DFT results

Ba$_{2}$Mg(BO$_{3}$)$_{2}$ (space group R$\bar{3}$m, #166), missing oxygen atom (V$_{O}$) / r2SCAN with HSE06 band edges / zero-phonon energy for electron capture at a centre of charge +1 3.31 eV / reorganization energy for electron capture by the q = +1 defect 1.20 eV / mean energy of the phonons coupled to electron capture by a center of charge +1 84 meV / lower limit on the Huang–Rhys factor for electron capture by a center of charge +1 14.3 / classical barrier height E$_{b}$ for radiationless electron capture at defect charge +1 0.93 eV / peak emission energy E$_{em}$ for electron capture at charge +1 (if radiative) 2.11 eV
BiSnBS$_{4}$ (space group P2$_{1}$, #4), tin antisite on the bismuth site (Sn$_{Bi}$) / r2SCAN+rVV10 with HSE06 band edges (remark: further charges may be stable) / number of unpaired spins in charge state 0 1 / number of unpaired spins in charge state -1 0.00
RuAsTe (space group P2$_{1}$/c, #14), missing tellurium atom (V$_{Te}$), in the growth that favours it most / r2SCAN with HSE06 band edges (remark: further charges may be stable) / formation energy with the Fermi level at midgap 2.78 eV
cubic Laves phase YbIr$_{2}$, scandium substituting for ytterbium (Sc$_{Yb}$), 1 in 8 / MACE-MPA-0 (machine-learned potential) / substitution energy -0.30 eV
Rb$_{2}$Pb$_{2}$AsP (space group R3m, #160) / r²SCAN / average volume per atom 34.6 Å³ per atom
TlHgSe (space group P2$_{1}$/c, #14) / r²SCAN / ΔE$_{f}$ -0.26 eV per atom
ScPtZn$_{2}$ (space group Pmmn, #59), (100) slab / r²SCAN / workfunction 4.30 eV
TiNi$_{12}$Si$_{3}$ (space group P4/mmm, #123) / r²SCAN / ε″ (interband, 0.5 eV) 34 / ε″ (interband, 0.75 eV) 53 / ε″ (interband, 1 eV) 54 / ε″ (interband, 1.25 eV) 58 / ε″ (interband, 1.5 eV) 58 / ε″ (interband, 2 eV) 32